r2SCAN+U predicts that CoRh₃O₆ (P3̄m1) has a volume of the unit cell of 440.0 Å³ and a number of formula units Z of 4.
r2SCAN+rVV10 predicts that In₂GeSe (I4̄2d) has a volume of the unit cell (16 atoms) of 466.9 Å³.
GFN1-xTB (tight binding) gives Ga₃AlPAs₃ (Pmm2) a volume of the unit cell of 184.5 Å³ and a number of formula units Z of 1.
DFT (PBE) predicts that BaCaHf₂O₆ (P4mm) has a volume of the unit cell of 144.7 Å³ and a number of formula units Z of 1.
r2SCAN+rVV10 predicts that K₂BaI₄ (C2/m) has a volume of the unit cell of 684.5 Å³, a number of atoms in the cell of 14 and a volume per atom of 48.89 Å³.
PET-MAD-S 1.6 (machine-learned potential) gives Ti₃Nb₂Al₁₁ (P4mm) a volume of the unit cell of 253.5 Å³ and a number of formula units Z of 1.
hybrid DFT (HSE06) gives Mg₇Co₂O₉ (Fm3̄m) a volume of the unit cell (216 atoms) of 2020 Å³.
DFT (r2SCAN) gives Cs2CN2 (C2/m) a volume of the unit cell (10 atoms) of 242.7 Å³.
PET-OMAD-S (machine-learned potential) gives L21 NbRu₂Al a volume of the unit cell (16 atoms) of 229.6 Å³ and a volume per atom of 14.35 Å³.
DFT (r2SCAN) gives La₂Pd₉Ga (Cmmm) a volume of the unit cell (Z = 2) of 440.2 Å³.
DFT (r2SCAN) predicts that ScZrNi₂Pb₂ (I4̄2d) has a volume of the unit cell (24 atoms) of 479.3 Å³.
DFT (PBEsol) predicts that Nb₂W₂Mo₃ (C2/m) has a volume of the unit cell of 223.7 Å³ and a number of formula units Z of 2.
PET-MAD-S 1.6 (machine-learned potential) gives ordered InP₀.₄Sb₀.₆ (Imm2) a volume of the unit cell (20 atoms) of 617.9 Å³.
DFT (r2SCAN) gives LiNb₃Ir₃Ga₃ (I4̄m2) a volume of the unit cell (Z = 2) of 332.0 Å³.
MS1 gives BaSrBi₂O₆ (Cm) a volume of the unit cell of 327.7 Å³ and a number of formula units Z of 2.
DFT (r2SCAN) predicts that Al₄Si (I4/m) has a volume of the unit cell (Z = 2) of 153.6 Å³ and a volume per atom of 15.36 Å³.
DFT (PBEsol) predicts that cubic antiperovskite Mg₃NAs has a volume of the unit cell (Z = 1) of 74.33 Å³.
r2SCAN+rVV10 predicts that Tl₂InTaSe₄ (I4̄2m) has a volume of the unit cell (Z = 2) of 481.6 Å³ and a volume per atom of 30.10 Å³.
PET-MAD-S 1.6+D3(BJ) (machine-learned potential) predicts that gamma-InSe (R3m) has a volume of the unit cell (hexagonal axes, Z = 6) of 350.8 Å³.
DFT (LDA) predicts that Rb2PtC2 (P-3m1) has a volume of the unit cell of 121.3 Å³ and a number of formula units Z of 1.
PBE+D3 predicts that B₆P (R3̄m) has a volume of the unit cell (hexagonal axes) of 373.9 Å³, a number of formula units Z of 6 and a volume per atom of 8.903 Å³.
DFT (r2SCAN) gives Ba₂MnAlN₃ (P1̄) a volume of the unit cell of 476.8 Å³ and a number of formula units Z of 4.
BEEF-vdW predicts that TiCo (Pm3̄m) has a volume of the unit cell (2 atoms) of 26.64 Å³ and a volume per atom of 13.32 Å³.
r2SCAN+rVV10 gives ReRh₂ (Immm) a volume of the unit cell (6 atoms) of 82.85 Å³.
DFT (r2SCAN) gives CdSO₄ (I4₁/amd) a volume of the unit cell of 290.4 Å³ and a number of atoms in the cell of 24.
r2SCAN+U predicts that Li3BiNi2O6 (Fddd) has a volume of the unit cell (Z = 8) of 939.8 Å³ and a volume per atom of 9.790 Å³.
DFT (r2SCAN) predicts that NaGaH₄ (Ama2) has a volume of the unit cell of 315.1 Å³ and a number of atoms in the cell of 24.
DFT (r2SCAN) gives NbW₇O₂₄ (P1) a volume of the unit cell of 446.4 Å³ and a number of atoms in the cell of 32.
SevenNet-l3i5 (machine-learned potential) predicts that TaCo (P4/mmm) (remark: doubtful: it relaxed to a cell whose proportions differ from the given one's by over 8%) has a volume of the unit cell of 28.68 Å³ and a number of atoms in the cell of 2.
DFT (r2SCAN) predicts that Pd₅Sn₃ (P6₃/mcm) has a volume of the unit cell (16 atoms) of 289.1 Å³ and a volume per atom of 18.07 Å³.
hybrid DFT (HSE06) gives Ca₁₀InNb₅O₂₄ (P1̄) a volume of the unit cell (40 atoms) of 507.2 Å³.
r2SCAN+rVV10 gives Kurrol's salt (NaPO3) (P21/c) a volume of the unit cell (40 atoms) of 505.6 Å³.